HSE06 run on Ca₅Ge₃O₁₁ (#12) finished: total spin moment per formula unit = 0.00 μB
PBEsol run on FePt3Ni8 (P2/m) (remark: another spin order may be lower) finished: magnetic moment = 8.97 μB per formula unit
r2SCAN run on TiFe₆Al (#123) finished: magnetic moment per formula unit = 13.07 μB
r2SCAN run on WRe₂Rh₃ (#13) finished: total spin moment per formula unit = 0.00 μB
r²SCAN+rVV10 run on Na₃NpGe₂Te₆ (#12) finished: total magnetic moment = 2.69 μB/formula unit
PBE run on Ni₂MnGa (#225) finished: total magnetic moment = 4.06 μB/formula unit
r2SCAN run on barium aluminum borate difluoride (#190) finished: magnetic moment = 0.00 μB per formula unit
rev-vdW-DF2 run on MoP₂S₂ (#156) finished: net magnetic moment = 0.00 μB/formula unit
r2SCAN run on Be₂(BO₃)F (#167) finished: total spin moment per formula unit = 0.00 μB
vdW-DF-cx run on Mn₄AsP₃ (#187) (remark: other calculations of this phase find no net moment) finished: total spin moment = 8.45 μB/formula unit
r2SCAN run on Y2BiTh2O6 (I4/mmm) finished: total magnetic moment per formula unit = 0.00 μB
r²SCAN+rVV10 run on Ca₄Tl₃H₂ (#139) finished: total spin moment = 0.00 μB/formula unit
r²SCAN+rVV10 run on CsTl3Bi2 (P-62m) finished: magnetic moment per formula unit = 0.00 μB
SCAN+rVV10 run on MnPd₄ (#2) finished: magnetic moment per formula unit = 0.00 μB
PBE run on TmPd4In3 (Im-3m) (remark: 4f moments left out) finished: magnetic moment = 0.00 μB/formula unit
r2SCAN run on CaBe2Ge2-type CeIr₂Si₂ finished: magnetic moment = 0.00 μB/formula unit
r²SCAN+rVV10 run on orthorhombic chromium orthovanadate finished: total spin moment = 0.00 μB/formula unit
r²SCAN+rVV10 run on ZnMnIn₄S₈ (#8) finished: total spin moment = 0.00 μB per formula unit
r2SCAN run on GdNiSn2 (Pnma) (remark: the magnetic order is undecided) finished: total spin moment = 2.4 μB/formula unit
HSEsol run on Ni7Cu3 (C2/m) finished: net magnetic moment = 5.67 μB per formula unit
r²SCAN+rVV10 run on ZrSn2Se6 (P-3m1) finished: total magnetic moment per formula unit = 0.00 μB
r²SCAN+rVV10 run on VSn₃S₅Se₃ (#6) (remark: another spin order may be lower) finished: net magnetisation = 1.01 μB per formula unit
PBE run on vacancy-ordered double perovskite rubidium hexaiodopalladate(IV) finished: net magnetisation = 0.00 μB per formula unit
r²SCAN+rVV10 run on Mo₂AlNi (#65) finished: net magnetic moment = 0.41 μB per formula unit